First-principles data

| Formula | Space group | Functional | E_coh with spin-orbit coupling [eV/atom] |
|---|---|---|---|
| K2OsO6H4 | I4/mmm | r2SCAN | 3.85 |